First-principles data

MgYCu2 (space group P4/mmm), lattice parameters set to MgScCu2 values; r2SCAN meta-GGA; near-Fermi-level density of states (DOS, window half-width ≈ 0.2 eV): 0.481 states/eV per atom; mean magnitude of the group velocity on the Fermi surface: 6.320 10⁵ m/s; intraband plasma frequency ω_p (isotropic average): 6.135 eV; basal-plane Drude plasma energy ħω_p: 6.025 eV; c-axis Drude plasma frequency: 6.351 eV; ρ_0λ averaged over transport directions: 9.657 10⁻¹⁶ Ω m²